Computed values

At the r2SCAN level, La2MgPd3Ge4 (P-4m2) shows a N(EF) of 0.39 per eV per atom.

According to r2SCAN, Y3Rh7P4 (yttrium rhodium phosphide) (C2/m) has a N(EF) of 0.59 per eV per atom.

At the r2SCAN level, MoIr2Al8 (Immm) shows a N(EF) of 0.12 per eV per atom.

According to r2SCAN, YAgAuZn (F-43m) has a N(EF) of 0.54 per eV per atom.

At the r2SCAN level, intermetallic NiPd3Zn (C2/m) shows a N(EF) of 0.53 per eV per atom.

At the r2SCAN level, intermetallic Mg4PtSn3 (P4/mmm) shows a N(EF) of 0.38 per eV per atom.

At the r2SCAN level, Ba4Au2N (barium gold nitride) (P2_1/m) shows a N(EF) of 0.60 per eV per atom.

According to r2SCAN, intermetallic Yb3Ag2 (P4/mbm) has a N(EF) of 0.98 per eV per atom.

At the r2SCAN level, Ca4Ga2Ge5 (calcium gallium germanide) (P2/m) shows a N(EF) of 0.23 per eV per atom.

At the r2SCAN level, Ba2ScPt4Ga3 (P-4m2) shows a N(EF) of 0.58 per eV per atom.

At the r2SCAN level, Ti3Mn2Ir (P4/mmm) shows a N(EF) of 0.44 per eV per atom.

According to r2SCAN, intermetallic Ta4MnFe3 (P4/mmm) has a N(EF) of 0.53 per eV per atom.

According to r2SCAN, intermetallic Ba3Rh2Zn4 (C2/m) has a N(EF) of 0.53 per eV per atom.

According to r2SCAN, intermetallic Mg3Ga2Al3 (P6_3/mmc) has a N(EF) of 0.23 per eV per atom.

At the r2SCAN level, intermetallic CeNi2Sn2 (I4/mmm) shows a N(EF) of 0.79 per eV per atom.

At the r2SCAN level, intermetallic SrMgInSn2 (I-4m2) shows a N(EF) of 0.32 per eV per atom.

According to r2SCAN, intermetallic Mg3Ni4Al (P4/mmm) has a N(EF) of 0.39 per eV per atom.

At the r²SCAN+rVV10 level, intermetallic CaZrBi (P4/nmm) shows a N(EF) of 0.27 per eV per atom.

According to r2SCAN, Mg3NiCu2 (Cmmm) has a N(EF) of 0.37 per eV per atom.

At the r2SCAN level, HfTi2C (hafnium titanium carbide) (R-3m) shows a N(EF) of 0.69 per eV per atom.

According to r2SCAN, PdSc6S4 (palladium scandium sulfide) (Cmcm) has a N(EF) of 0.48 per eV per atom.

According to r2SCAN, Sc3PdSi3 (scandium palladium silicide) (C2/m) has a N(EF) of 0.40 per eV per atom.

At the r2SCAN level, Rb2AcTa2O7 (rubidium actinium tantalum oxide) (I4/mmm) shows a N(EF) of 0.090 per eV per atom.

At the r2SCAN level, intermetallic YNiIr2Al4 (R-3m) shows a N(EF) of 0.49 per eV per atom.

At the r²SCAN+rVV10 level, Sc4SnBiTe2 (P2/m) shows a N(EF) of 0.30 per eV per atom.

According to r2SCAN, Ca2Au2Ge (C2/c) has a N(EF) of 0.27 per eV per atom.

At the r2SCAN level, Sc4IrPd3 (P4/mmm) shows a N(EF) of 0.56 per eV per atom.

At the r2SCAN level, LaFeGe (lanthanum iron germanide) (P4/nmm) shows a N(EF) of 0.66 per eV per atom.

At the r²SCAN+rVV10 level, Pb3SnSe4 (lead tin selenide) (P4/mmm) shows a N(EF) of 0.004 per eV per atom.

At the r2SCAN level, V2FeCo9 (P4/mmm) shows a N(EF) of 0.82 per eV per atom.

At the r2SCAN level, Sr2TiIrO6 (strontium titanium iridium oxide) (C2/m) shows a N(EF) of 0.28 per eV per atom.

At the r2SCAN level, ScRhP (scandium rhodium phosphide) (P-62m) shows a N(EF) of 0.62 per eV per atom.